{"formula": "YbCuW2O8", "sg": "#13", "xc": "r²SCAN", "D(E_F) [per eV per atom]": 0.54}
{"formula": "SnSi5", "sg": "P3m1", "xc": "PBEsol", "volume per atom [Å3/atom]": 22.2}
{"formula": "zinc monoselenide (ZnSe)", "sg": "#129", "experiment": "ZnSe (phase not stated): band gap 2.7 eV (300 K, direct; zincblende and wurtzite not distinguished)", "xc": "HSE06 with spin-orbit coupling", "calculated VBM–CBM gap [eV]": 2.51}
{"formula": "BaAgRhF6", "sg": "#149", "case": "free holes", "xc": "r2SCAN with spin–orbit coupling", "remark": "The holes are so heavy that they may hop rather than move in bands, which the calculation assumes", "Seebeck coefficient S at T = 900 K and doping concentration 1e+18 cm⁻³ [μV K⁻¹]": 889, "Seebeck coefficient S at T = 900 K and doping concentration 1e+19 cm⁻³ [μV K⁻¹]": 691, "Seebeck coefficient S at T = 900 K and doping concentration 1e+20 cm⁻³ [μV K⁻¹]": 492, "Seebeck coefficient S at T = 900 K and doping concentration 1e+21 cm⁻³ [μV K⁻¹]": 293}
{"formula": "RuNi2Pt2Pd", "sg": "#123", "xc": "WC", "net spin moment [μB/atom]": 0.22}
{"formula": "RhPSe", "sg": "#198", "case": "neutral vacant phosphorus site (VP), phosphorus-rich environment", "xc": "r²SCAN", "remark": "ends as Se on P's site beside a vacancy of Se", "energy of formation with atoms fixed at their unrelaxed positions [eV]": 3.88}
{"formula": "Fm-3m TmN(100)/P63mc ZnO(10-10) heterojunction", "xc": "r2SCAN+rVV10 with HSE06 band edges", "remark": "4f levels left out", "valence band offset (TmN relative to ZnO) [eV]": 2.07, "conduction band offset (TmN relative to ZnO) [eV]": 0.485}
{"formula": "MgBeO2", "sg": "#33", "case": "vacant magnesium site (VMg)", "xc": "HSE06", "(-1/-2) charge transition level above the VBM [eV]": 2.03, "(-1/-2) charge transition level below the CBM [eV]": 4.53}